Simulation summary

When Hf2ZrS6 (C2/m) is calculated with r²SCAN+rVV10, the energy above hull is 8 meV/atom, the cohesive energy is 6.00 eV/atom, the density is 5.12 g/cm³ and the formation energy with spin-orbit coupling is -1.793 eV/atom. We ran DFT-r2SCAN on the Ca-Pt-Al compound CaPt3Al2 (P6/mmm) and found that its volume is 17.6 Å³/atom. When potassium lithium neptunium selenide (K2Li2NpSe4) (C2/m) is calculated with r²SCAN+rVV10, the sizes of spin moments (with spin-orbit coupling, Np) is 2.88 μB. We ran AFQMC on cohesion (with the RPA's size correction) on lithium calcium copper sulfide (LiCaCuS2) (P3m1) and found that its cohesive energy by AFQMC is 4.08 eV per atom and its share of the cohesive energy that comes from correlation is 34 %. We ran PET-OMAD-S (machine-learned potential) on ordered In0.8Ga0.2P0.4Sb0.6 (R3m) and found that its lowest optical phonon at the zone centre (negative if imaginary) is 27.24 cm⁻¹. When B13C2 (R-3m) is calculated with DFT-r2SCAN, the resistivity at 300 K is 47.0 μΩ cm. When dysprosium arsenide (DyAs) (Fm-3m) is calculated with r²SCANh (remark: 4f levels left out), the theoretical band gap is 0.00 eV. We ran a dielectric-dependent hybrid with spin–orbit coupling on KNbO3/La0.5Bi0.5Ga0.5Sc0.5O3 on KNbO3(001) (remark: this method failed a lab check: barrier for electrons) and found that its electron barrier from the first layer into the second is 1.616 eV. We ran DFT-r2SCAN on Y2TiCo2 (Immm) and found that its resistivity times mean free path along worst axis is 46.2 ×10⁻¹⁶ Ω m². We ran DFT-HSE06 on O28 S8 Si1 Sr2 (P21/c) and found that its theoretical band gap is 7.20 eV. When potassium nickel oxide (K3NiO2) (P42/mnm) ((110) plane strained biaxially by -3%) is calculated with DFT-r2SCAN, the magnetic moment is 0.17 μB/atom. We ran DFT-r2SCAN on the Zr-Cu-In compound Zr2Cu2In (Cmmm) and found that its states at the Fermi level per eV per atom of its element (Zr 4d) is 0.86, its states at the Fermi level per eV per atom of its element (Cu 3d) is 0.097, its states at the Fermi level per eV per atom of its element (In 5s) is 0.040 and its states at the Fermi level per eV per atom of its element (In 5p) is 0.34. We ran HSE06, on the structure from r²SCAN on La3RhO7 (Cmcm) and found that its electronic permittivity in HSE06 is 6.11. We ran DFT-r2SCAN on calcium platinum zinc antimonide (Ca2Pt4ZnSb3) (P-4m2) and found that its states at the Fermi level per eV per atom of its element (Ca 3d) is 0.37, its states at the Fermi level per eV per atom of its element (Pt 5d) is 0.30, its states at the Fermi level per eV per atom of its element (Zn 3d) is 0.007, its states at the Fermi level per eV per atom of its element (Sb 5s) is 0.045 and its states at the Fermi level per eV per atom of its element (Sb 5p) is 0.41. We ran vdW-DF-cx on GeSbTe3 (R3m) and found that its density is 6.59 g/cm³, its energy above competing phases is 23 meV/atom and its states at Fermi level is 0.57 per eV per atom. When the (10-10) surface of chromium nitride (CrN) (P-6m2) (N-terminated, with Cr beneath) is calculated with DFT-r2SCAN, the work function is 6.08 eV. When ordered Hg0.75Mg0.25Te (R3m) is calculated with HSE12, the theoretical band gap is 0.69 eV. We ran BEEF-vdW on NiPdZn2As2 (P-4m2) and found that its elastic constant C33 is 121.4 GPa, its elastic constant C44 is 27.76 GPa, its Poisson's ratio (Hill average) is 0.384, its longitudinal speed of sound in a polycrystal is 4.196 km/s, its transverse speed of sound in a polycrystal is 1.824 km/s and its elastic Debye temperature is 238.3 K. We ran r²SCAN+rVV10 on C4H4N6O7 (P-1) and found that its theoretical least direct gap is 2.75 eV. When the Ti-Ni-Pt compound TiNi2Pt2 (P2/m) (superlattice, 1/1 stacking) is calculated with DFT-HSE06 (remark: doubtful), the volume is 14.1 Å³/atom. We ran r²SCAN+rVV10 on KNaGa2Cl8 (R-3) and found that its electron mass (in the ab plane) is 0.54 m_e and its electron mass (along c) is 0.67 m_e. When Ag8 Al5 F28 K2 Mn1 (P2/m) is calculated with r²SCAN+rVV10 (remark: the magnetic order is undecided), the magnetic moment is 0.09 μB/atom. When cubic Au(111) deposited on monoclinic ScNbO4(010) is calculated with r²SCAN+rVV10 (remark: this method failed a lab check: work of separation), the work of separation is 0.64 J/m². We ran DFT-r2SCAN on As1 O4 Ta1 (P21/c) and found that its magnetic moment is 0.00 μB/atom.